Crystal & Space group & Functional & Remark & Result \\
\hline
TaRhB$_{2}$ & Pnma & DFT-r2SCAN & - & volume of the unit cell 170.1 Å³; number of atoms in the cell 16; volume per atom 10.63 Å³ \\
PtCu$_{3}$ & I4/mmm & DFT-r2SCAN & - & volume of the unit cell (16 atoms) 200.6 Å³ \\
InGa$_{3}$PSb$_{3}$ & P3m1 & PET-OMAD-S (machine-learned potential) & - & volume of the unit cell (8 atoms) 222.0 Å³; volume per atom 27.75 Å³ \\
La$_{2}$ScAu & P4mm & SCAN & doubtful: it relaxed to a cell whose proportions differ from the given one's by over 8% & volume of the unit cell (4 atoms) 114.1 Å³ \\
La2TiN2TeS & I4mm & DFT-HSE06 & - & volume of the unit cell 278.7 Å³; number of atoms in the cell 14; volume per atom 19.91 Å³ \\
Ga$_{5}$Al$_{2}$P$_{4}$Sb$_{3}$ & R3m & DFT-r2SCAN & - & volume of the unit cell (hexagonal axes) 1007 Å³; number of formula units Z 3; volume per atom 23.98 Å³ \\
Ce$_{2}$Co$_{2}$SnGeH$_{2}$ & P4mm & SevenNet-l3i5 (machine-learned potential) & - & volume of the unit cell 127.5 Å³; number of formula units Z 1 \\
Cd2HgSSe2 & Cmc21 & SevenNet-l3i5 (machine-learned potential) & - & volume of the unit cell 695.1 Å³; number of formula units Z 4; volume per atom 28.96 Å³ \\
Ca2ZrTiO6 & C2/m & DFT-r2SCAN & - & volume of the unit cell 242.7 Å³; number of formula units Z 2 \\
Na$_{2}$TaNbN$_{4}$ & C2/m & PET-OMat-S (machine-learned potential) & - & volume of the unit cell 195.6 Å³; number of formula units Z 2; volume per atom 12.23 Å³ \\
SrRh$_{4}$Si$_{4}$ & P4$_{2}$/nmc & DFT-r2SCAN & - & volume of the unit cell (Z = 2) 285.8 Å³ \\
tetragonal AgGaS$_{2}$ & - & SOGGA & - & volume of the unit cell 330.5 Å³; number of atoms in the cell 16 \\
K$_{2}$MoO$_{4}$ & Fd$\bar{3}$m & PET-OMAD-S (machine-learned potential) & - & volume of the unit cell (Z = 8) 967.0 Å³ \\
Ni2GeSi & Pmn21 & DFT-PBE & - & volume of the unit cell 103.8 Å³; number of formula units Z 2 \\
CsAuZrN$_{2}$ & P$\bar{4}$m2 & MACE-MPA-0 (machine-learned potential) & - & volume of the unit cell (5 atoms) 111.7 Å³ \\
Ag$_{2}$CdGeS$_{4}$ & I$\bar{4}$2m & PET-MAD-S 1.6+D3(BJ) (machine-learned potential) & - & volume of the unit cell 361.5 Å³; number of atoms in the cell 16 \\